wurtzite cadmium monoxide (space group P6$_{3}$mc) by PBE+D3(BJ) => cell volume 65.74 Å³, number of atoms in the cell 4
NbCuCs$_{2}$S$_{4}$ (space group Fddd) by PET-OMat-S (machine-learned potential) => cell volume V (Z = 8) 2067 Å³
iron tetraboride (space group Immm) by r2SCAN => unit cell volume 72.10 Å³, number of formula units Z 2
CsCuO2 (space group R-3) by r2SCAN+U => unit cell volume (hexagonal axes) 1412 Å³, number of formula units Z 18
GaYbH (space group Cmcm) by r2SCAN => volume of the unit cell 190.9 Å³, number of atoms in the cell 12
MoIrO$_{5}$ (space group Pmma) by r2SCAN => unit cell volume 161.2 Å³, number of formula units Z 2
NiCoSi$_{2}$ (space group P2$_{1}$) by PET-OMat-S (machine-learned potential) => cell volume V (8 atoms) 88.68 Å³
AuRb$_{3}$Br$_{2}$ (space group Immm) by PET-OMAD-S (machine-learned potential) => conventional cell volume (Z = 2) 484.9 Å³, volume per atom 40.41 Å³